First-principles data

Within r2SCAN+rVV10, P6/mmm TaB2(10-11) on Ia-3 Lu2O3(110) is found to have a shortest distance across of 1.47 Å and an interface dipole of 2.01 eV.
Within r²SCAN, ScIn3S6 (P21/m) (at 300 K) is found to have a median speed (heat carriers along the worst direction) of 1.6 km/s and a median lifetime (heat carriers along the worst direction) of 9.0 ps.
Within r2SCAN+rVV10, AlSnS2 (P3m1) is found to have a states at the Fermi level per eV per atom of its element (Al 3p) of 0.010, a states at the Fermi level per eV per atom of its element (Sn 5s) of 0.080, a states at the Fermi level per eV per atom of its element (Sn 5p) of 0.31 and a states at the Fermi level per eV per atom of its element (S 3p) of 0.052.
Within GGA-PBEsol, CuIn3P2S2 (P-4m2) is found to have a shear modulus (Hill average) of 28.28 GPa, a Young's modulus (Hill average) of 74.81 GPa, an elastic constant C11 of 120.3 GPa, an elastic constant C12 of 35.35 GPa, an elastic constant C13 of 57.96 GPa and an elastic constant C33 of 90.34 GPa.
Ag3MgF6 (P21/c) was studied in r²SCAN, where its net moment equals 0.10 μB per atom.
Within r²SCAN, ordered Mg0.75Zn0.25O (Cm) is found to have a Frohlich binding (hole) of 329 meV and a Frohlich binding (electron) of 101 meV.
La6InSb2Te3 (C2/m) was studied in r2SCAN+rVV10, where its states at the Fermi level per eV per atom of its element (Te 5s) equals 0.003 and its states at the Fermi level per eV per atom of its element (Te 5p) equals 0.058.
Within r2SCAN+rVV10 with HSE06 band edges, 1L-PtSeTe/1L-Mo0.25W0.75Te2 (remark: this method failed a lab check: barrier for holes) is found to have a hole barrier from the lower sheet into the upper of -0.066 eV.